First-principles data

Formula & Space group & Theory & Result \\
\hline
Ti7MnAl24 & P4/mmm, no. 123 & PBEsol+DMFT at 600 K with a fixed double counting, paramagnetic & energy gap from paramagnetic DMFT 0.0 eV; DMFT local moment μ_loc (instantaneous) 2.59 μ_B; DMFT persistent local moment 1.93 μ_B \\
NbVNi & Amm2, no. 38 & r²SCAN+DMFT at 600 K with a fixed double counting, paramagnetic & energy gap from paramagnetic DMFT 0.0 eV; ratio of the DMFT effective mass to the band mass 1.22; γ_DMFT per f.u. 7.7 mJ/(mol K²); largest instantaneous local magnetic moment along one axis from DMFT 1.88 μ_B; maximum single-axis long-lived local moment of the paramagnetic phase from DMFT 0.24 μ_B \\